compound  space group  theory  result
trigonal SrBiInCl₆  P-31c, trigonal  r2SCAN+rVV10  formation enthalpy -1.70 eV per atom
triclinic ScAl₂B₂₈  P1, triclinic  DFT-r2SCAN  C44 217 GPa; C55 210 GPa; C66 200 GPa; C14 19.7 GPa; C15 15.5 GPa; C16 4.0 GPa